First-principles data

compound & space group & system & theory & result \\
\hline
cubic Ga$_{3}$Zn & Pm$\bar{3}$m & - & r²SCAN & volumetric mass density 6.75 g cm⁻³; ΔE vs. competing phases 129 meV/atom; E$_{coh}$ per atom 2.37 eV atom⁻¹; D(E$_{F}$) 0.30 per eV per atom \\
monoclinic Al$_{3}$CuLa$_{3}$ & C2/m & - & r²SCAN & number of 5d electrons per lanthanum atom in filled states 2.4; lanthanum 5d band centre (filled states only, Fermi level at zero) -1.61 eV; number of 4f electrons per lanthanum atom in filled states 0.1; lanthanum 4f band centre (filled states only, Fermi level at zero) -1.11 eV; number of 3d electrons per copper atom in filled states 9.7; copper 3d band centre (filled states only, Fermi level at zero) -3.11 eV \\
tetragonal CuBiOSe & P4/nmm & - & PBEsol & cell volume per atom 17 A^3/atom \\
orthorhombic FeB$_{2}$(100) slab & Pnma & without spin polarization & r²SCAN & surface energy per unit area 2.9 J m-2 \\